{"formula": "Ca3La2Ge4", "sg": "P21/c", "xc": "r2SCAN", "enthalpy of formation [eV per atom]": -0.9}
{"formula": "BaSr2", "sg": "No. 71", "xc": "r2SCAN", "enthalpy of formation [eV per atom]": 0.0}
{"formula": "Sr4Au2N", "sg": "I4/mmm", "xc": "PET-OMat-S (machine-learned potential)", "enthalpy of formation [eV per atom]": -0.6}
{"formula": "FeScAlCrTe6", "sg": "No. 163", "xc": "r2SCAN+rVV10", "enthalpy of formation [eV per atom]": -0.5}